| Compound | Symmetry | Theory | E above hull [meV/atom] | E_coh [eV per atom] | Density [g/cc] | Heat of formation with spin-orbit effects included [eV per atom] |
|---|---|---|---|---|---|---|
| MgGa2TeO6 | C2/c | DFT-r2SCAN | 57 | 4.62 | 5.37 | -1.945 |
| SnGa2Te | No. 122 | r2SCAN+rVV10 | 41 | 3.18 | 5.43 | -0.163 |
| KICl2 | No. 14 | r2SCAN+rVV10 | 0.0 | 2.56 | 3.06 | -1.309 |
| Np2NaCs3S6 | No. 12 | r2SCAN+rVV10 | 0.0 | 4.39 | 5.12 | -1.722 |